Calculated properties

| Formula | Space group | System | Functional | Mössbauer quadrupole splitting of gold [mm/s] |
|---|---|---|---|---|
| CaLaPtAu | F-43m | 197Au Mössbauer spectrum | r²SCAN | 0.00 |
| TiCuAuAl | F-43m | Au-197 Moessbauer spectrometry | r²SCAN | 0.00 |